DFT results

PBE run on Ru2P3 (ruthenium phosphide) in No. 194 finished: cell volume V = 154.1 Å³, number of atoms in the cell = 10
r²SCAN run on AuAl3P4 (gold aluminum phosphide) in No. 156 finished: unit cell volume = 165.4 Å³, number of atoms in the cell = 8